| compound | symmetry | method | result |
|---|---|---|---|
| CaTiPt | P4/nmm | r²SCAN | energy above hull 27 meV/atom; cohesive energy 4.94 eV/atom; states at Fermi level 0.81 per eV per atom; unenhanced Sommerfeld coefficient 5.73 mJ/(mol K²); density 6.91 g/cm³; formation energy with spin-orbit coupling -0.792 eV/atom |
| PdAu6In2 | C2/m | r²SCAN | energy above hull 4 meV/atom; cohesive energy 3.47 eV/atom; states at Fermi level 0.29 per eV per atom; unenhanced Sommerfeld coefficient 6.12 mJ/(mol K²); density 15.65 g/cm³; formation energy with spin-orbit coupling -0.199 eV/atom |
| Ta2WRh | P4/mmm | r²SCAN | energy above hull 30 meV/atom; cohesive energy 7.63 eV/atom; states at Fermi level 0.65 per eV per atom; unenhanced Sommerfeld coefficient 6.08 mJ/(mol K²); density 16.46 g/cm³; formation energy with spin-orbit coupling -0.303 eV/atom |
| Ni2CrSe3 | P21/m | r2SCAN+rVV10 | energy above hull 100 meV/atom; cohesive energy 4.04 eV/atom; states at Fermi level 0.35 per eV per atom; unenhanced Sommerfeld coefficient 4.98 mJ/(mol K²); density 6.07 g/cm³ |
| Fe7Co4Ga | P-1 | r²SCAN | energy above hull 53 meV/atom; cohesive energy 4.67 eV/atom; states at Fermi level 0.42 per eV per atom; unenhanced Sommerfeld coefficient 11.9 mJ/(mol K²); density 8.27 g/cm³ |
| CsNa5Au2 | Immm | r²SCAN | energy above hull 12 meV/atom; cohesive energy 1.81 eV/atom; states at Fermi level 0.16 per eV per atom; unenhanced Sommerfeld coefficient 2.96 mJ/(mol K²); density 4.03 g/cm³; formation energy with spin-orbit coupling -0.187 eV/atom |
| CuAgAuIn | F-43m | r²SCAN | energy above hull 108 meV/atom; cohesive energy 3.18 eV/atom; states at Fermi level 0.26 per eV per atom; unenhanced Sommerfeld coefficient 2.44 mJ/(mol K²); density 11.77 g/cm³; formation energy with spin-orbit coupling -0.042 eV/atom |
| Ti4PdN2 | Cmcm | r²SCAN | energy above hull 38 meV/atom; cohesive energy 5.97 eV/atom; states at Fermi level 0.58 per eV per atom; unenhanced Sommerfeld coefficient 9.52 mJ/(mol K²); density 6.21 g/cm³ |
| Sr2CaAu4Sn3 | P-4m2 | r²SCAN | energy above hull 78 meV/atom; cohesive energy 3.59 eV/atom; states at Fermi level 0.45 per eV per atom; unenhanced Sommerfeld coefficient 10.5 mJ/(mol K²); density 8.68 g/cm³; formation energy with spin-orbit coupling -0.682 eV/atom |
| Ag5Bi2O6 | P-31m | r²SCAN | energy above hull 19 meV/atom; cohesive energy 3.35 eV/atom; states at Fermi level 0.32 per eV per atom; unenhanced Sommerfeld coefficient 9.8 mJ/(mol K²); density 8.47 g/cm³; formation energy with spin-orbit coupling -0.507 eV/atom |
| Y7Co2Te2 | Imm2 | r²SCAN | energy above hull 14 meV/atom; cohesive energy 4.52 eV/atom; states at Fermi level 0.49 per eV per atom; unenhanced Sommerfeld coefficient 12.6 mJ/(mol K²); density 5.60 g/cm³; formation energy with spin-orbit coupling -0.621 eV/atom |
| Sr3Ca4Ag4 | Immm | r²SCAN | energy above hull 42 meV/atom; cohesive energy 2.49 eV/atom; states at Fermi level 0.72 per eV per atom; unenhanced Sommerfeld coefficient 18.8 mJ/(mol K²); density 3.90 g/cm³ |